Crystal, Symmetry, Case, Functional, Remark, Result
CuHf₄N₃, R-3m, -, r²SCAN, -, maximum ρλ over the transport axes 27.4 ×10⁻¹⁶ Ω m²
FeF₃, Pm-3m, -, r2SCAN+U, -, distance between the nearest iron and fluorine atoms 1.93 Å
Sc₂SbAsO₆, R3m, "+1.6% (10-10) biaxial strain, out-of-plane dimension fixed", GGA-PBEsol, -, lowest ω_opt(Γ) (< 0 if imaginary) 60.75 1/cm
RuAl₇, Cmmm, -, HSE, doubtful: it includes the strain energy of another functional's geometry, E_form -0.22 eV atom⁻¹
Ti₄CN₃, Pm-3m, dilute Ir dopant, r²SCAN, it replaces Ti, ΔH_sol at saturation 4.14 eV; solute relaxation volume 1.5 Å³ per solute atom
PbTaO₃, Pm-3m, -, r²SCAN, -, E_form -2.25 eV atom⁻¹
NaLaPd₂In₄, Amm2, -, r²SCAN, -, "unscreened Drude plasma energy 3.64 eV; minimum principal-axis bare plasma energy ħω_p,min 3.44 eV; energy of the lowest-lying plasmon 11.59 eV; Q_LSP (−ε′/ε″) at 633 nm 0.15; percentage of solar radiation absorbed by an opaque slab 40 %; luminous transmittance of a 10 nm thick film 26 %"
pyrochlore Y₂Ti₂O₇, -, -, G₀W₀@r2SCAN, -, calculated QP gap at the G0W0 level 4.83 eV
VWRh₆, P4/mmm, -, DFT-LDA, -, average volume per atom 13.4 Å³ per atom
BaAg₂SiS₄, I222, -, r²SCAN, -, mean on-site interatomic force constant (IFC) for Ag 48 N/m; mean on-site interatomic force constant (IFC) for Ba 60 N/m; mean on-site interatomic force constant (IFC) for Si 295 N/m; mean on-site interatomic force constant (IFC) for S 135 N/m
MoOF, C2/m, -, r2SCAN+U+rVV10, -, bulk elastic modulus 67 GPa
KZnB3O6, P-1, electrons, r2SCAN + spin-orbit coupling, -, maximum S²σ/τ at room temperature 3.2 ×10¹⁰ W/(m K² s); maximum S²σ/τ at 600 K 9.0 ×10¹⁰ W/(m K² s); maximum S²σ/τ at 900 K 16 ×10¹⁰ W/(m K² s)